cubic Ba3Ru4As4 (I-43m) / DFT (PBE) / volume of the unit cell 488.0 Å³ / number of formula units Z 2 / volume per atom 22.18 Å³
TcCCl7 (P21/c) / r2SCAN+rVV10 / volume of the unit cell 858.2 Å³ / number of atoms in the cell 36
monoclinic Ba2MgGa3 (Cm) / DFT (r2SCAN) / volume of the unit cell 332.3 Å³ / number of atoms in the cell 12 / volume per atom 27.69 Å³
orthorhombic ScAl2N3 (Imm2) / SCAN+rVV10 / volume of the unit cell 139.2 Å³ / number of atoms in the cell 12
tetragonal HfZr3Ta4N4 (I4mm) / hybrid DFT (HSE06) / volume of the unit cell 343.1 Å³ / number of formula units Z 2
gamma-Nb4N3 / PET-OMAD-S (machine-learned potential) / volume of the unit cell (Z = 2) 163.4 Å³
tetragonal TiSnO4 (I-4m2) / rigid-ion Morse (force field) / volume of the unit cell 147.8 Å³ / number of atoms in the cell 12
perovskite-type RbNbO3 (Amm2) / rev-vdW-DF2 / volume of the unit cell (Z = 2) 140.0 Å³
In6O (R-3m) / MACE-MPA-0 (machine-learned potential) / volume of the unit cell (hexagonal axes, 42 atoms) 1375 Å³
monoclinic ZnGeI2F2 (C2) / r2SCAN+rVV10 / volume of the unit cell 337.7 Å³ / number of atoms in the cell 12
monoclinic CuAg2VS3Se (Cm) / PET-OMAD-S (machine-learned potential) / volume of the unit cell 374.2 Å³ / number of atoms in the cell 16
YZrPt4Al2 (P-6m2) / PET-OMat-S (machine-learned potential) / volume of the unit cell 145.5 Å³ / number of formula units Z 1 / volume per atom 18.19 Å³
In2Ge2O7 (Fd-3m) / MACE-MPA-0 (machine-learned potential) / volume of the unit cell 961.4 Å³ / number of formula units Z 8
monoclinic Bi3O4Cl (C2/c) / DFT (PBE) / volume of the unit cell 636.8 Å³ / number of atoms in the cell 32
orthorhombic Ga3N2P (Imm2) / PET-OMAD-S (machine-learned potential) / volume of the unit cell (Z = 2) 166.1 Å³
orthorhombic GeSi5C6 (Pmm2) / HISS / volume of the unit cell (Z = 1) 124.5 Å³
orthorhombic CaMgPd2In4 (Amm2) / DFT (r2SCAN) / volume of the unit cell (Z = 2) 347.5 Å³ / volume per atom 21.72 Å³
monoclinic K3CaHP2O8 (C2/m) / DFT (r2SCAN) / volume of the unit cell (Z = 2) 417.3 Å³ / volume per atom 13.91 Å³
orthorhombic W4Ru2CoCu (Amm2) / PET-OMat-S (machine-learned potential) / volume of the unit cell (16 atoms) 229.7 Å³
monoclinic InNbO4 (P2/c) / hybrid DFT (HSE06) / volume of the unit cell 144.3 Å³ / number of formula units Z 2 / volume per atom 12.02 Å³
orthorhombic InGa2As2Sb (Imm2) / PET-MAD-S 1.6 (machine-learned potential) / volume of the unit cell (Z = 2) 317.8 Å³
hexagonal NaTaS2 (P-6m2) / DFT (r2SCAN) / volume of the unit cell (Z = 1) 71.08 Å³
NiAs-type RhBi (P63/mmc) / DFT (PBE) / volume of the unit cell 86.44 Å³ / number of formula units Z 2 / volume per atom 21.61 Å³
1T-SnSSe / r2SCAN+D3(BJ) / volume of the unit cell (Z = 1) 73.87 Å³
hexagonal Cd2WMoN4 (P-6m2) / DFT (PBEsol) / volume of the unit cell (8 atoms) 89.35 Å³ / volume per atom 11.17 Å³
orthorhombic AgBiAsI (Pmc21) / PET-OMAD-S (machine-learned potential) (remark: doubtful: it relaxed to a cell whose proportions differ from the given one's by over 8%) / volume of the unit cell 228.4 Å³ / number of atoms in the cell 8 / volume per atom 28.55 Å³
SnCuO2 (P4mm) / optB88-vdW / volume of the unit cell 62.68 Å³ / number of formula units Z 1
Ti6Nb2VZn3 (Cmmm) / SOGGA11 / volume of the unit cell (24 atoms) 407.6 Å³ / volume per atom 16.98 Å³
monoclinic PbTiO3 (P21/m) / DFT (r2SCAN) / volume of the unit cell 152.8 Å³ / number of atoms in the cell 10
rhombohedral K4BeP2 (R-3m) / DFT (r2SCAN) / volume of the unit cell (hexagonal axes) 675.8 Å³ / number of atoms in the cell 21
C14H18N12O8Zn (P-1) / r2SCAN+rVV10 / volume of the unit cell 509.9 Å³ / number of formula units Z 1 / volume per atom 9.620 Å³
trigonal FeCoIn (P3m1) / DFT (PBEsol) / volume of the unit cell 81.12 Å³ / number of formula units Z 2